Computed values

1. BiLiO<sub>4</sub>Pd<sub>2</sub> [P4/nmm]: DFT (r2SCAN) electron DOS mass m<sub>de</sub> 0.75 m0, CB effective density of states at 300 K 1.6e+19 cm⁻³, energy separation to the next conduction band 0.00 eV, effective mass (holes) 0.91 m0, hole density-of-states effective mass 0.91 m0, effective density of states in the valence band at 300 K 2.2e+19 cm⁻³
2. ordered PbBr<sub>0.5</sub>Cl<sub>1.5</sub> [P3m1]: r²SCAN+rVV10 electron DOS mass m<sub>de</sub> 0.80 m0, CB effective density of states at 300 K 1.8e+19 cm⁻³, energy separation to the next conduction band 0.07 eV, effective mass (holes) 2.6 m0, hole density-of-states effective mass 6.0 m0, effective density of states in the valence band at 300 K 3.6e+20 cm⁻³
3. Cl<sub>6</sub>MnSn<sub>2</sub> [P4<sub>2</sub>/mnm]: r²SCAN+U+rVV10 electron DOS mass m<sub>de</sub> 2.0 m0, CB effective density of states at 300 K 7.1e+19 cm⁻³, CB1–CB2 separation within the CBM spin channel 0.01 eV, effective mass (holes) 1.9 m0, hole density-of-states effective mass 2.2 m0, effective density of states in the valence band at 300 K 8.2e+19 cm⁻³
4. CeNa<sub>2</sub>S<sub>4</sub>Y [P2/m]: DFT (r2SCAN) electron DOS mass m<sub>de</sub> 0.68 m0, CB effective density of states at 300 K 1.4e+19 cm⁻³, CB1–CB2 separation within the CBM spin channel 0.03 eV, energy of the opposite-spin conduction band minimum above the CBM 0.09 eV, effective mass (holes) 41 m0, hole density-of-states effective mass 14 m0
5. orthorhombic perovskite CaO<sub>3</sub>Ti: DFT (r2SCAN) electron DOS mass m<sub>de</sub> 1.7 m0, CB effective density of states at 300 K 5.5e+19 cm⁻³, energy separation to the next conduction band 0.00 eV, effective mass (holes) 3.3 m0, hole density-of-states effective mass 7.7 m0, effective density of states in the valence band at 300 K 5.3e+20 cm⁻³
6. Ca<sub>2</sub>MgV<sub>2</sub>O<sub>8</sub>·2H<sub>2</sub>O [P-1]: DFT (r2SCAN) electron DOS mass m<sub>de</sub> 5.5 m0, CB effective density of states at 300 K 3.3e+20 cm⁻³, energy separation to the next conduction band 0.08 eV, effective mass (holes) 3.6 m0, hole density-of-states effective mass 3.6 m0, effective density of states in the valence band at 300 K 1.7e+20 cm⁻³
7. BaCeLiS<sub>3</sub> [Cmcm]: r²SCAN+rVV10 electron DOS mass m<sub>de</sub> 0.60 m0, CB effective density of states at 300 K 1.2e+19 cm⁻³, CB1–CB2 separation within the CBM spin channel 0.50 eV, hole density-of-states effective mass 21 m0, effective density of states in the valence band at 300 K 2.4e+21 cm⁻³, separation of the two highest valence bands in the VBM spin channel 2.03 eV
8. Ba2CaMoO6 [C2/m]: DFT (r2SCAN) electron DOS mass m<sub>de</sub> 1.9 m0, CB effective density of states at 300 K 6.5e+19 cm⁻³, energy separation to the next conduction band 0.77 eV, effective mass (holes) 3.2 m0, hole density-of-states effective mass 11 m0, effective density of states in the valence band at 300 K 9.4e+20 cm⁻³
9. SrSnF4 [P4/mmm]: DFT (r2SCAN) electron DOS mass m<sub>de</sub> 0.52 m0, CB effective density of states at 300 K 9.4e+18 cm⁻³, energy separation to the next conduction band 2.88 eV, effective mass (holes) 2.6 m0, hole density-of-states effective mass 2.5 m0, effective density of states in the valence band at 300 K 1e+20 cm⁻³
10. Cs5BiMo4O16 [C2/c]: DFT (r2SCAN) electron DOS mass m<sub>de</sub> 4.5 m0, CB effective density of states at 300 K 2.4e+20 cm⁻³, energy separation to the next conduction band 0.00 eV, effective mass (holes) 5.6 m0, hole density-of-states effective mass 6.4 m0, effective density of states in the valence band at 300 K 4.1e+20 cm⁻³
11. C14H13CuN5O2 [P-1]: r²SCAN+rVV10 electron DOS mass m<sub>de</sub> 16 m0, CB effective density of states at 300 K 1.6e+21 cm⁻³, CB1–CB2 separation within the CBM spin channel 0.73 eV, effective mass (holes) 6.4 m0, hole density-of-states effective mass 5.8 m0, effective density of states in the valence band at 300 K 3.5e+20 cm⁻³
12. GeK<sub>2</sub>S<sub>4</sub>U [P2/m]: r²SCAN+rVV10 electron DOS mass m<sub>de</sub> 5.2 m0, CB effective density of states at 300 K 3e+20 cm⁻³, CB1–CB2 separation within the CBM spin channel 0.04 eV, effective mass (holes) 1.9 m0, hole density-of-states effective mass 5.0 m0, effective density of states in the valence band at 300 K 2.8e+20 cm⁻³